{"compound": "BeGa2O4", "space_group": "P21/m", "method": "WC", "unit cell volume [Å³]": 160.0, "number of formula units Z": 2}